Simulation summary

1. Sc₃PdGe₃ (C2/m, #12): r²SCAN energy above the ground-state hull 11 meV/atom, atomization energy per atom 4.89 eV atom⁻¹, density of states at the Fermi energy 0.41 per eV per atom, bare Sommerfeld coefficient 6.72 mJ/(mol K²), ρ_calc 5.91 g/cc
2. BaRu4Si4 (P42/n): r²SCAN energy above the ground-state hull 96 meV/atom, atomization energy per atom 5.70 eV atom⁻¹, density of states at the Fermi energy 0.47 per eV per atom, bare Sommerfeld coefficient 9.99 mJ/(mol K²), ρ_calc 7.07 g/cc
3. Ta2As (Pnnm): r²SCAN energy above the ground-state hull 11 meV/atom, atomization energy per atom 6.74 eV atom⁻¹, density of states at the Fermi energy 0.41 per eV per atom, bare Sommerfeld coefficient 2.91 mJ/(mol K²), ρ_calc 14.24 g/cc, formation energy with SOC -0.482 eV atom⁻¹
4. FrHg (Cmcm, #63): r²SCAN energy above the ground-state hull 0.0 meV/atom, density of states at the Fermi energy 0.61 per eV per atom, bare Sommerfeld coefficient 2.86 mJ/(mol K²), ρ_calc 6.84 g/cc, formation energy with SOC -0.254 eV atom⁻¹
5. Ba₂In₂Sb₂P (P1̄, #2): r²SCAN+rVV10 energy above the ground-state hull 115 meV/atom, atomization energy per atom 3.47 eV atom⁻¹, density of states at the Fermi energy 0.22 per eV per atom, bare Sommerfeld coefficient 3.57 mJ/(mol K²), ρ_calc 5.88 g/cc, formation energy with SOC -0.771 eV atom⁻¹
6. TlNiO₃ (Pnma, #62): r²SCAN energy above the ground-state hull 33 meV/atom, atomization energy per atom 3.95 eV atom⁻¹, density of states at the Fermi energy 0.12 per eV per atom, bare Sommerfeld coefficient 1.45 mJ/(mol K²), ρ_calc 9.74 g/cc, formation energy with SOC -0.874 eV atom⁻¹
7. Ba₅ScTi₄O₁₅ (Cm, #8): r²SCAN energy above the ground-state hull 19 meV/atom, atomization energy per atom 6.37 eV atom⁻¹, density of states at the Fermi energy 0.28 per eV per atom, bare Sommerfeld coefficient 16.2 mJ/(mol K²), ρ_calc 5.80 g/cc
8. TbMgNi (Cmcm, #63): r²SCAN energy above the ground-state hull 0.0 meV/atom, density of states at the Fermi energy 0.64 per eV per atom, bare Sommerfeld coefficient 4.53 mJ/(mol K²), ρ_calc 6.33 g/cc
9. Sr₂NiAgAs₂ (P6̄m2, #187): r²SCAN energy above the ground-state hull 68 meV/atom, atomization energy per atom 3.64 eV atom⁻¹, density of states at the Fermi energy 0.51 per eV per atom, bare Sommerfeld coefficient 7.20 mJ/(mol K²), ρ_calc 5.82 g/cc
10. MgPt5Zn2 (I4/mmm): r²SCAN energy above the ground-state hull 24 meV/atom, atomization energy per atom 4.74 eV atom⁻¹, density of states at the Fermi energy 0.45 per eV per atom, bare Sommerfeld coefficient 8.48 mJ/(mol K²), ρ_calc 15.94 g/cc, formation energy with SOC -0.575 eV atom⁻¹
11. SrYIn₂ (P4/mmm, #123): r²SCAN energy above the ground-state hull 73 meV/atom, atomization energy per atom 3.20 eV atom⁻¹, density of states at the Fermi energy 0.57 per eV per atom, bare Sommerfeld coefficient 5.36 mJ/(mol K²), ρ_calc 5.73 g/cc
12. Hf₄Cu₂In₅ (P2/m, #10): r²SCAN energy above the ground-state hull 35 meV/atom, atomization energy per atom 4.34 eV atom⁻¹, density of states at the Fermi energy 0.55 per eV per atom, bare Sommerfeld coefficient 14.1 mJ/(mol K²), ρ_calc 10.64 g/cc, formation energy with SOC -0.235 eV atom⁻¹
13. Fe5Rh (P4/mmm): r²SCAN energy above the ground-state hull 0.0 meV/atom, atomization energy per atom 4.91 eV atom⁻¹, density of states at the Fermi energy 0.47 per eV per atom, bare Sommerfeld coefficient 6.60 mJ/(mol K²), ρ_calc 8.60 g/cc
14. NaUZrSe₄ (Imma, #74): r²SCAN+rVV10 energy above the ground-state hull 66 meV/atom, atomization energy per atom 4.94 eV atom⁻¹, density of states at the Fermi energy 0.25 per eV per atom, bare Sommerfeld coefficient 4.13 mJ/(mol K²), ρ_calc 5.56 g/cc, formation energy with SOC -1.509 eV atom⁻¹
15. Sc5Mg2Ni2Rh (P4/mbm): r²SCAN energy above the ground-state hull 20 meV/atom, atomization energy per atom 4.25 eV atom⁻¹, density of states at the Fermi energy 0.68 per eV per atom, bare Sommerfeld coefficient 15.9 mJ/(mol K²), ρ_calc 4.25 g/cc
16. Sc3Cu2Zn3 (P-62m): r²SCAN energy above the ground-state hull 67 meV/atom, atomization energy per atom 3.32 eV atom⁻¹, density of states at the Fermi energy 0.70 per eV per atom, bare Sommerfeld coefficient 13.20 mJ/(mol K²), ρ_calc 5.54 g/cc
17. CaFe2Al10 (Cmcm): r²SCAN energy above the ground-state hull 0.0 meV/atom, atomization energy per atom 3.88 eV atom⁻¹, density of states at the Fermi energy 0.20 per eV per atom, bare Sommerfeld coefficient 6.1 mJ/(mol K²), ρ_calc 3.45 g/cc
18. Ba₂AuBi₂ (C2/m, #12): r²SCAN+rVV10 energy above the ground-state hull 60 meV/atom, atomization energy per atom 3.60 eV atom⁻¹, density of states at the Fermi energy 0.07 per eV per atom, bare Sommerfeld coefficient 0.85 mJ/(mol K²), ρ_calc 8.21 g/cc, formation energy with SOC -0.923 eV atom⁻¹
19. La3Au4Ga7 (C2/m): r²SCAN energy above the ground-state hull 64 meV/atom, atomization energy per atom 3.94 eV atom⁻¹, density of states at the Fermi energy 0.36 per eV per atom, bare Sommerfeld coefficient 12.0 mJ/(mol K²), ρ_calc 9.68 g/cc, formation energy with SOC -0.724 eV atom⁻¹
20. YBi2SbO8 (Cmmm): r²SCAN energy above the ground-state hull 103 meV/atom, atomization energy per atom 4.59 eV atom⁻¹, density of states at the Fermi energy 0.16 per eV per atom, bare Sommerfeld coefficient 4.4 mJ/(mol K²), ρ_calc 7.34 g/cc, formation energy with SOC -1.674 eV atom⁻¹
21. ZrFeSi₂ (Cmce, #64): r²SCAN energy above the ground-state hull 32 meV/atom, atomization energy per atom 5.53 eV atom⁻¹, density of states at the Fermi energy 0.46 per eV per atom, bare Sommerfeld coefficient 4.32 mJ/(mol K²), ρ_calc 5.88 g/cc
22. MnAl₂ (I4₁/amd, #141): r²SCAN energy above the ground-state hull 18 meV/atom, atomization energy per atom 3.72 eV atom⁻¹, density of states at the Fermi energy 0.42 per eV per atom, bare Sommerfeld coefficient 2.94 mJ/(mol K²), ρ_calc 4.27 g/cc
23. Pd₆AuZn (P4/mmm, #123): r²SCAN energy above the ground-state hull 8 meV/atom, atomization energy per atom 3.89 eV atom⁻¹, density of states at the Fermi energy 1.03 per eV per atom, bare Sommerfeld coefficient 19.36 mJ/(mol K²), ρ_calc 12.46 g/cc, formation energy with SOC -0.206 eV atom⁻¹
24. HfPd₂Zn (I4/mmm, #139): r²SCAN energy above the ground-state hull 0.0 meV/atom, atomization energy per atom 4.71 eV atom⁻¹, density of states at the Fermi energy 0.27 per eV per atom, bare Sommerfeld coefficient 2.56 mJ/(mol K²), ρ_calc 12.03 g/cc, formation energy with SOC -0.700 eV atom⁻¹
25. SrCa₂Ni₂ (C2/c, #15): r²SCAN energy above the ground-state hull 131 meV/atom, atomization energy per atom 3.01 eV atom⁻¹, density of states at the Fermi energy 0.70 per eV per atom, bare Sommerfeld coefficient 8.30 mJ/(mol K²), ρ_calc 3.39 g/cc
26. Fe₁₃O₁₄ (R3̄, #148): r²SCAN+U energy above the ground-state hull 42 meV/atom, density of states at the Fermi energy 0.46 per eV per atom, bare Sommerfeld coefficient 29.2 mJ/(mol K²), ρ_calc 5.66 g/cc
27. La₃Y (C2/m, #12): r²SCAN energy above the ground-state hull 19 meV/atom, atomization energy per atom 3.96 eV atom⁻¹, density of states at the Fermi energy 1.31 per eV per atom, bare Sommerfeld coefficient 12.40 mJ/(mol K²), ρ_calc 5.76 g/cc
28. CoNi₁₄Ga (Amm2, #38): r²SCAN energy above the ground-state hull 42 meV/atom, atomization energy per atom 4.57 eV atom⁻¹, density of states at the Fermi energy 1.11 per eV per atom, bare Sommerfeld coefficient 41.9 mJ/(mol K²), ρ_calc 9.23 g/cc
29. BaRh₄As₁₂ (Im3̄, #204): r²SCAN energy above the ground-state hull 39 meV/atom, atomization energy per atom 4.00 eV atom⁻¹, density of states at the Fermi energy 0.45 per eV per atom, bare Sommerfeld coefficient 17.9 mJ/(mol K²), ρ_calc 7.49 g/cc
30. Li₂Ba₂Cd (Immm, #71): r²SCAN energy above the ground-state hull 21 meV/atom, atomization energy per atom 1.80 eV atom⁻¹, density of states at the Fermi energy 0.62 per eV per atom, bare Sommerfeld coefficient 7.25 mJ/(mol K²), ρ_calc 3.74 g/cc
31. Ti₂Pd₉Bi (P4/mmm, #123): r²SCAN energy above the ground-state hull 13 meV/atom, atomization energy per atom 4.55 eV atom⁻¹, density of states at the Fermi energy 0.42 per eV per atom, bare Sommerfeld coefficient 11.9 mJ/(mol K²), ρ_calc 11.2 g/cc, formation energy with SOC -0.494 eV atom⁻¹
32. Ta₄C₃ (C2/m, #12): r²SCAN energy above the ground-state hull 94 meV/atom, atomization energy per atom 8.43 eV atom⁻¹, density of states at the Fermi energy 0.33 per eV per atom, bare Sommerfeld coefficient 5.39 mJ/(mol K²), ρ_calc 14.64 g/cc, formation energy with SOC -0.624 eV atom⁻¹